Compound & Symmetry & Method & Result \\
\hline
Al$_{2}$S$_{2}$Se & #109 & DFT-LDA & volume of the conventional unit cell 462.3 Å³; number of atoms in the cell 20; volume per atom 23.11 Å³ \\
terbium zirconium nickel antimonide (TbZrNi$_{2}$Sb$_{2}$) & #160 & r2SCAN meta-GGA & volume of the conventional unit cell (hexagonal axes) 361.3 Å³; number of atoms in the cell 18 \\
lanthanum tantalate & #36 & DFT-LDA & volume of the conventional unit cell (Z = 4) 315.0 Å³ \\
strontium hydride & #225 & SevenNet-l3i5 (machine-learned potential) & volume of the conventional unit cell 195.7 Å³; number of formula units Z 4; volume per atom 16.30 Å³ \\
Ba2SrCaCd & P4/mmm & DFT (PBEsol) & volume of the conventional unit cell (5 atoms) 260.3 Å³; volume per atom 52.06 Å³ \\
pyrochlore bismuth iridate & - & DFT (PBEsol) & volume of the conventional unit cell 1099 Å³; number of formula units Z 8 \\
Zr$_{3}$SiO$_{8}$ & #121 & HSE06 hybrid DFT & volume of the conventional unit cell 255.4 Å³; number of formula units Z 2; volume per atom 10.64 Å³ \\
RhZr2 & I4/mcm & MS-B86bl & volume of the conventional unit cell (12 atoms) 238.3 Å³ \\